Crystal, Symmetry, Functional, Result
monoclinic Sc3ZrO6, P21/m, DFT (r2SCAN), net moment per formula unit 0.00 μB
cubic Pt3Co, Pm-3m, hybrid DFT (HSE06), net moment 3.27 μB/formula unit
rhombohedral Sr2MgCdSb2Te, R3m, r2SCAN+rVV10, M_tot 0.00 μB per formula unit
triclinic Cu2ZnSnTeSe3, P1, r2SCAN+rVV10, total magnetic moment per formula unit 0.00 Bohr magnetons